DFT results

Compound  Space group  Functional  Result
Fe2IrSi  P4mm  r2SCAN  shortest Fe–Fe distance 2.43 Å; Fe–Si nearest-neighbor distance 2.43 Å; Ir–Si nearest-neighbor distance 2.51 Å
SrTi2F11  P-1  r2SCAN  Ti–F nearest-neighbor distance 1.77 Å; shortest F–F distance 1.94 Å; Sr–F nearest-neighbor distance 2.48 Å
BaAg8Al4  I4/mmm  r2SCAN  shortest Al–Al distance 2.68 Å; Ag–Al nearest-neighbor distance 2.75 Å; shortest Ag–Ag distance 2.88 Å; Ba–Ag nearest-neighbor distance 3.33 Å
KAmS2  R-3m  r2SCAN+rVV10  Am–S nearest-neighbor distance 2.80 Å; K–S nearest-neighbor distance 3.20 Å
La2Ni6AlSi  C2/m  r2SCAN  Ni–Si nearest-neighbor distance 2.29 Å; shortest Ni–Ni distance 2.37 Å; Ni–Al nearest-neighbor distance 2.39 Å; La–Ni nearest-neighbor distance 2.97 Å
La2Ir3PdGa4  P-4m2  r2SCAN  Ir–Ga nearest-neighbor distance 2.51 Å; Pd–Ga nearest-neighbor distance 2.51 Å; La–Ir nearest-neighbor distance 3.27 Å
SrRhPdSn2  P4/nmm  r2SCAN  Rh–Sn nearest-neighbor distance 2.60 Å; Pd–Sn nearest-neighbor distance 2.68 Å; Sr–Pd nearest-neighbor distance 3.44 Å
ordered Sr0.625Ca0.375  Cmmm  r2SCAN  Sr–Ca nearest-neighbor distance 4.11 Å; shortest Sr–Sr distance 4.18 Å
Pr5Co19B6  P6/mmm  r2SCAN  Co–B nearest-neighbor distance 2.06 Å; shortest Co–Co distance 2.45 Å; Pr–Co nearest-neighbor distance 2.92 Å
Sr2LaPaS6  R3  r2SCAN+rVV10  Pa–S nearest-neighbor distance 2.64 Å; La–S nearest-neighbor distance 2.82 Å; Sr–S nearest-neighbor distance 2.93 Å
Y2Ni4InGe3  P-4m2  r2SCAN  Ni–Ge nearest-neighbor distance 2.30 Å; Ni–In nearest-neighbor distance 2.50 Å; Y–Ge nearest-neighbor distance 3.10 Å
C12H30N2O14  P-1  r2SCAN+rVV10  H–O nearest-neighbor distance 0.98 Å; C–H nearest-neighbor distance 1.09 Å; O–N nearest-neighbor distance 1.22 Å; C–O nearest-neighbor distance 1.42 Å
CuZn2Ga  Cmcm  r2SCAN  Cu–Ga nearest-neighbor distance 2.41 Å; Cu–Zn nearest-neighbor distance 2.51 Å
MnGa2  P4/mmm  r2SCAN  Mn–Ga nearest-neighbor distance 2.53 Å
ScTiCu4GaAl  P4/mmm  r2SCAN  Cu–Al nearest-neighbor distance 2.57 Å; Ti–Cu nearest-neighbor distance 2.57 Å; Cu–Ga nearest-neighbor distance 2.67 Å; Sc–Cu nearest-neighbor distance 2.67 Å
Cr2FeIr8  C2/m  r2SCAN  Cr–Ir nearest-neighbor distance 2.62 Å; shortest Ir–Ir distance 2.67 Å; Fe–Ir nearest-neighbor distance 2.69 Å
YAgAl3  I-4m2  r2SCAN  shortest Al–Al distance 2.49 Å; Ag–Al nearest-neighbor distance 2.61 Å; Y–Al nearest-neighbor distance 3.20 Å
LaRhAl  Pnma  r2SCAN  Rh–Al nearest-neighbor distance 2.50 Å; La–Rh nearest-neighbor distance 2.93 Å
Na4CuPu3S8  R-3m  r2SCAN  Cu–S nearest-neighbor distance 2.66 Å; Pu–S nearest-neighbor distance 2.73 Å; Na–S nearest-neighbor distance 2.86 Å
Na2SrTa2O7  I4/mmm  r2SCAN  Ta–O nearest-neighbor distance 1.84 Å; Na–O nearest-neighbor distance 2.25 Å; Sr–O nearest-neighbor distance 2.76 Å
alpha-LaB3O6  -  r2SCAN  B–O nearest-neighbor distance 1.33 Å; La–O nearest-neighbor distance 2.42 Å
Yb2ScNbO6  Fm-3m  r2SCAN  Nb–O nearest-neighbor distance 1.97 Å; Sc–O nearest-neighbor distance 2.04 Å; Yb–O nearest-neighbor distance 2.83 Å
Cs2RbAgF6  Fm-3m  r2SCAN  Ag–F nearest-neighbor distance 2.07 Å; Rb–F nearest-neighbor distance 2.63 Å; Cs–F nearest-neighbor distance 3.34 Å
C12H18N2O2  C2/c  r2SCAN+rVV10  H–O nearest-neighbor distance 1.02 Å; C–H nearest-neighbor distance 1.08 Å; C–O nearest-neighbor distance 1.35 Å; C–N nearest-neighbor distance 1.47 Å
Ca3(BO3)2  R-3c  r2SCAN  B–O nearest-neighbor distance 1.38 Å; Ca–O nearest-neighbor distance 2.34 Å
C18H11BF2N2O2  P21  r2SCAN+rVV10  C–H nearest-neighbor distance 1.08 Å; C–O nearest-neighbor distance 1.31 Å; C–N nearest-neighbor distance 1.35 Å; B–F nearest-neighbor distance 1.38 Å; shortest C–C distance 1.38 Å
InSn3Te4  P4/mmm  r2SCAN+rVV10  In–Te nearest-neighbor distance 3.14 Å; Sn–Te nearest-neighbor distance 3.14 Å
ZrAgAl  P-6m2  r2SCAN  Ag–Al nearest-neighbor distance 2.60 Å; Zr–Al nearest-neighbor distance 3.05 Å
C12H10ClN3O4  P-1  r2SCAN+rVV10  H–O nearest-neighbor distance 0.97 Å; H–N nearest-neighbor distance 1.03 Å; C–H nearest-neighbor distance 1.08 Å; O–N nearest-neighbor distance 1.22 Å; C–O nearest-neighbor distance 1.23 Å; C–N nearest-neighbor distance 1.32 Å
PbCuInCl6  P-31c  r2SCAN+rVV10  Cu–Cl nearest-neighbor distance 2.50 Å; In–Cl nearest-neighbor distance 2.53 Å; Pb–Cl nearest-neighbor distance 2.90 Å
C16H36I8N4O4Pb3  P-1  r2SCAN+rVV10  N–H nearest-neighbor distance 1.07 Å; H–C nearest-neighbor distance 1.09 Å; C–O nearest-neighbor distance 1.25 Å; N–C nearest-neighbor distance 1.32 Å; Pb–O nearest-neighbor distance 2.72 Å; H–I nearest-neighbor distance 2.90 Å
Ba2CaAlSi2  Ibam  r2SCAN  Al–Si nearest-neighbor distance 2.63 Å; Ca–Si nearest-neighbor distance 2.97 Å; Ba–Si nearest-neighbor distance 3.29 Å